DFT (LDA) run on intermetallic MnRuFeAl (F-43m) (remark: not the ground state) finished: formation energy = -0.23 eV atom⁻¹
DFT-PBEsol run on Ba2CaB2O6 (R-3m) finished: formation energy = -2.93 eV atom⁻¹
DFT-PBEsol run on intermetallic TiMg2 (P6/mmm) finished: formation energy = 0.26 eV atom⁻¹
OFR2 run on zirconium hafnium niobium nitride (ZrHfNb2N4) (P3m1) finished: formation energy = -1.65 eV atom⁻¹
r²SCAN+rVV10 run on CrPoCl (Pmmn) finished: formation energy = -0.78 eV atom⁻¹
hybrid DFT (HSE06) run on Y2ZnAl (P4/mmm) (remark: doubtful: it includes the strain energy of another functional's geometry) finished: formation energy = -0.46 eV atom⁻¹
r²SCAN+U+rVV10 run on NiBrCl2 (P-1) finished: formation energy = -0.73 eV atom⁻¹
r²SCAN+rVV10 run on CaSn2Se4 (Cmcm) finished: formation energy = -0.91 eV atom⁻¹
hybrid DFT (HSE06) run on silver indium rhodium oxide (Ag2InRhO4) (P-31m) finished: formation energy = -0.88 eV atom⁻¹
DFT (r2SCAN) run on intermetallic Ti3Mo2Ir (Cmmm) finished: formation energy = -0.45 eV atom⁻¹
r²SCAN+rVV10 run on ordered Hg0.2Cd0.8Te (I-4) finished: formation energy = -0.44 eV atom⁻¹
WC run on TlInSe2 (R3m) (remark: doubtful: it includes the strain energy of another functional's geometry) finished: formation energy = -0.48 eV atom⁻¹
r²SCAN+rVV10 run on C20H18B2N2O12 (P-1) finished: formation energy = -0.59 eV atom⁻¹
r²SCAN+rVV10 run on CuCo2RhTe6 (P-31m) finished: formation energy = -0.23 eV atom⁻¹
DFT (r2SCAN) run on ordered Y2Mg0.5Zn2.5 (P4/mmm) finished: formation energy = -0.32 eV atom⁻¹
DFT (r2SCAN) run on Zr4GeC3 (P63/mmc) finished: formation energy = -0.98 eV atom⁻¹
OFR2 run on intermetallic MgSc2Ag (Fm-3m) finished: formation energy = -0.12 eV atom⁻¹
DFT (r2SCAN) run on intermetallic Sr6NiAg (P-31c) finished: formation energy = -0.04 eV atom⁻¹
r²SCAN+SOC run on intermetallic HfTiZnGa (I-4m2) finished: formation energy = -0.36 eV atom⁻¹
r²SCAN+rVV10 run on CdGaBrCl4 (C2/m) finished: formation energy = -1.24 eV atom⁻¹
MS-B86bl run on dicobalt silicide (Fm-3m) finished: formation energy = -0.11 eV atom⁻¹; vs observed: Co2Si (Pnma): formation enthalpy = -115.9 kJ/mol (298 K)
r²SCAN+U run on titanium tantalum oxide (Ti2Ta6O11) (P-3m1) finished: formation energy = -2.67 eV atom⁻¹
DFT (r2SCAN) run on Nb2O3 (R-3) finished: formation energy = -2.59 eV atom⁻¹
DFT (r2SCAN) run on strontium magnesium silicide (Sr2Mg6Si3) (P-62m) finished: formation energy = -0.26 eV atom⁻¹
DFT (r2SCAN) run on CsBiSTe (R3m) finished: formation energy = -0.81 eV atom⁻¹
optB88-vdW run on tantalum molybdenum tungsten carbide (Ta2MoWC3) (R3m) (remark: doubtful: it includes the strain energy of another functional's geometry) finished: formation energy = -0.26 eV atom⁻¹
DFT (r2SCAN) run on intermetallic BaAu11Zn (C2/m) finished: formation energy = -0.26 eV atom⁻¹
BEEF-vdW run on BaRh2Si2 (P21/c) (remark: doubtful: it includes the strain energy of another functional's geometry) finished: formation energy = -0.84 eV atom⁻¹
hybrid DFT (HSE06) run on In4PNSb2 (Amm2) finished: formation energy = 0.07 eV atom⁻¹
DFT (LDA) run on magnesium thallium zinc fluoride (MgTl2ZnF6) (Fm-3m) finished: formation energy = -2.58 eV atom⁻¹
hybrid DFT (HSE06) run on intermetallic Pt2Au2Cu3 (P-1) (remark: doubtful: it includes the strain energy of another functional's geometry) finished: formation energy = -0.10 eV atom⁻¹
rVV10 run on Co3Al2Si3O12 garnet finished: formation energy = -2.32 eV atom⁻¹